When Sr₃Cr₂Si₃O₁₂ (No. 230) (temperature: 600) is calculated with Boltzmann equation in r2SCAN+U, the mean width of the phonons, as a share of their frequency, at 600 K by the Boltzmann equation in r2SCAN+U is 2.02 %.